Calculated properties

Calculations on monoclinic Zr3Ti5Si8 in Pm with WC yield a volume of the unit cell of 252.0 Å³, a number of formula units Z of 1 and a volume per atom of 15.75 Å³.
With GGA-PBEsol, we obtain for defect chalcopyrite HgIn2Te4 in I-4 a volume of the unit cell (14 atoms) of 481.5 Å³ and a volume per atom of 34.39 Å³.
Calculations on rhombohedral PtAl in R-3m with LDA yield a volume of the unit cell (hexagonal axes, Z = 3) of 86.01 Å³.
Calculations on tetragonal HfPtAu in P4/nmm with r²SCAN yield a volume of the unit cell of 106.6 Å³, a number of atoms in the cell of 6 and a volume per atom of 17.77 Å³.
With r²SCAN, we obtain for monoclinic AgAuSe2 in P21/c a volume of the unit cell of 183.4 Å³ and a number of formula units Z of 2.
Calculations on La2MgZrO6 in P21/c with r²SCAN yield a volume of the unit cell (Z = 2) of 265.4 Å³.
With r2SCAN+rVV10, we obtain for monoclinic K2TlSnBr6 in P21/c a volume of the unit cell (Z = 2) of 686.4 Å³ and a volume per atom of 34.32 Å³.
Calculations on rhombohedral InTlSe2 in R3m with PET-OMAD-S (machine-learned potential) yield a volume of the unit cell (hexagonal axes) of 312.3 Å³ and a number of formula units Z of 3.